When SrCu2O3 (strontium copper oxide) [#65] is calculated with SevenNet-l3i5 (machine-learned potential), the cell volume is 163.3 Å³ and the number of formula units Z is 2.
When γ-TiH [#131] is calculated with PW91, the cell volume (Z = 2) is 40.11 Å³.
We ran PBEsol on LaIn2O4I [#123] and found that its cell volume (Z = 1) is 144.3 Å³.
We ran r2SCAN+U on BiFe2SbO6 [#36] and found that its cell volume (Z = 4) is 544.4 Å³.
When Cu2ScTe3 (copper scandium telluride) [#12] is calculated with r2SCAN+rVV10, the cell volume (24 atoms) is 592.1 Å³ and the volume per atom is 24.67 Å³.
When MoAgNi2 intermetallic [#139] is calculated with HSE06, the cell volume is 104.9 Å³, the number of atoms in the cell is 8 and the volume per atom is 13.11 Å³.
We ran r2SCAN on Ti2InN [P63/mmc] and found that its cell volume (8 atoms) is 114.5 Å³.
We ran r2SCAN on YMgNi4Sn2 [R-3m] and found that its cell volume (hexagonal axes, Z = 3) is 384.2 Å³.